{"compound": "CaLaY4", "space_group": "C2/m", "method": "r2SCAN", "resistivity times mean free path along worst axis [×10⁻¹⁶ Ω m²]": 58.3}